{"compound": "NbFePt14", "space_group": "No. 123", "method": "r²SCAN", "zz component of the Nb electric-field-gradient tensor in its principal axis system [×10²¹ V/m²]": -1.94, "EFG asymmetry parameter η at the Nb site": 0.00, "magnitude of e²qQ/h at the Nb site [MHz]": 15.0, "highest Nb NQR frequency [MHz]": 2.50, "zz component of the Fe electric-field-gradient tensor in its principal axis system [×10²¹ V/m²]": -2.65, "EFG asymmetry parameter η at the Fe site": 0.00}
{"compound": "C14H16MgN2O12", "space_group": "No. 2", "method": "r2SCAN+rVV10", "zz component of the N electric-field-gradient tensor in its principal axis system [×10²¹ V/m²]": -2.80, "EFG asymmetry parameter η at the N site": 0.06, "magnitude of e²qQ/h at the N site [MHz]": 1.38, "highest N NQR frequency [MHz]": 1.06, "zz component of the Mg electric-field-gradient tensor in its principal axis system [×10²¹ V/m²]": 0.84, "EFG asymmetry parameter η at the Mg site": 0.39}
{"compound": "Sc8P3NS3", "space_group": "R-3m", "method": "r²SCAN", "zz component of the S electric-field-gradient tensor in its principal axis system [×10²¹ V/m²]": 1.23, "EFG asymmetry parameter η at the S site": 0.01, "magnitude of e²qQ/h at the S site [MHz]": 2.07, "highest S NQR frequency [MHz]": 1.04}
{"compound": "LaAl6", "space_group": "P4/nbm", "method": "r²SCAN", "zz component of the La electric-field-gradient tensor in its principal axis system [×10²¹ V/m²]": 2.02, "EFG asymmetry parameter η at the La site": 0.00, "magnitude of e²qQ/h at the La site [MHz]": 10.0, "highest La NQR frequency [MHz]": 2.15}
{"compound": "Cd4ZnS5", "space_group": "No. 160", "method": "r²SCAN", "zz component of the Zn electric-field-gradient tensor in its principal axis system [×10²¹ V/m²]": -1.41, "EFG asymmetry parameter η at the Zn site": 0.00, "magnitude of e²qQ/h at the Zn site [MHz]": 4.16, "highest Zn NQR frequency [MHz]": 1.25}
{"compound": "Ti8MoGa2", "space_group": "No. 71", "method": "r²SCAN", "zz component of the Mo electric-field-gradient tensor in its principal axis system [×10²¹ V/m²]": -21.6, "EFG asymmetry parameter η at the Mo site": 0.18, "magnitude of e²qQ/h at the Mo site [MHz]": 11.5, "highest Mo NQR frequency [MHz]": 3.43, "zz component of the Ga electric-field-gradient tensor in its principal axis system [×10²¹ V/m²]": 2.11, "EFG asymmetry parameter η at the Ga site": 0.74}
{"compound": "Hf3PtCu2Zn3", "space_group": "No. 189", "method": "r²SCAN", "zz component of the Hf electric-field-gradient tensor in its principal axis system [×10²¹ V/m²]": -5.58, "magnitude of e²qQ/h at the Hf site [MHz]": 455, "highest Hf NQR frequency [MHz]": 96.1, "zz component of the Cu electric-field-gradient tensor in its principal axis system [×10²¹ V/m²]": 3.22, "EFG asymmetry parameter η at the Cu site": 0.00}
{"compound": "K3Bi", "space_group": "P63cm", "method": "r2SCAN+rVV10", "zz component of the Bi electric-field-gradient tensor in its principal axis system [×10²¹ V/m²]": 6.34, "EFG asymmetry parameter η at the Bi site": 0.07, "magnitude of e²qQ/h at the Bi site [MHz]": 64.7, "highest Bi NQR frequency [MHz]": 10.8}
{"compound": "Zr9Mo4Fe", "space_group": "No. 194", "method": "r²SCAN", "zz component of the Fe electric-field-gradient tensor in its principal axis system [×10²¹ V/m²]": 5.50, "EFG asymmetry parameter η at the Fe site": 0.00}
{"compound": "TaNb4Se2S2", "space_group": "No. 12", "method": "r²SCAN", "zz component of the Ta electric-field-gradient tensor in its principal axis system [×10²¹ V/m²]": -32.1, "EFG asymmetry parameter η at the Ta site": 0.12, "magnitude of e²qQ/h at the Ta site [MHz]": 2463, "highest Ta NQR frequency [MHz]": 527, "zz component of the Se electric-field-gradient tensor in its principal axis system [×10²¹ V/m²]": 7.09, "EFG asymmetry parameter η at the Se site": 0.59}
{"compound": "BaSrNiF6", "space_group": "P-31c", "method": "r2SCAN+U", "zz component of the F electric-field-gradient tensor in its principal axis system [×10²¹ V/m²]": 5.44, "EFG asymmetry parameter η at the F site": 0.23}
{"compound": "Cs2Np2VSe6", "space_group": "C2/m", "method": "r2SCAN+rVV10", "zz component of the Cs electric-field-gradient tensor in its principal axis system [×10²¹ V/m²]": -12.8, "EFG asymmetry parameter η at the Cs site": 0.08, "magnitude of e²qQ/h at the Cs site [MHz]": 1.06, "highest Cs NQR frequency [MHz]": 0.228, "zz component of the V electric-field-gradient tensor in its principal axis system [×10²¹ V/m²]": -1.90, "EFG asymmetry parameter η at the V site": 0.11}
{"compound": "Li2AgPaCl8", "space_group": "P-1", "method": "r2SCAN+rVV10", "zz component of the Pa electric-field-gradient tensor in its principal axis system [×10²¹ V/m²]": 10.2, "EFG asymmetry parameter η at the Pa site": 0.70}
{"compound": "Y2IrPd", "space_group": "P4/mmm", "method": "r²SCAN", "zz component of the Y electric-field-gradient tensor in its principal axis system [×10²¹ V/m²]": -3.54, "EFG asymmetry parameter η at the Y site": 0.81, "zz component of the Pd electric-field-gradient tensor in its principal axis system [×10²¹ V/m²]": 1.12, "EFG asymmetry parameter η at the Pd site": 0.00, "magnitude of e²qQ/h at the Pd site [MHz]": 17.9, "highest Pd NQR frequency [MHz]": 5.36}
{"compound": "Ag2Cr3SbS8", "space_group": "No. 166", "method": "r²SCAN", "zz component of the Ag electric-field-gradient tensor in its principal axis system [×10²¹ V/m²]": -3.16, "EFG asymmetry parameter η at the Ag site": 0.00, "zz component of the Cr electric-field-gradient tensor in its principal axis system [×10²¹ V/m²]": -2.64, "EFG asymmetry parameter η at the Cr site": 0.08, "magnitude of e²qQ/h at the Cr site [MHz]": 9.59, "highest Cr NQR frequency [MHz]": 4.80}
{"compound": "V4Mo2Ge3C3", "space_group": "No. 15", "method": "r²SCAN", "zz component of the Mo electric-field-gradient tensor in its principal axis system [×10²¹ V/m²]": 1.56, "EFG asymmetry parameter η at the Mo site": 0.66, "magnitude of e²qQ/h at the Mo site [MHz]": 0.829, "highest Mo NQR frequency [MHz]": 0.232}